tetragonal AgZn2GaSe4 (I-42m) by r2SCAN+rVV10 => calculated band gap Eg 1.26 eV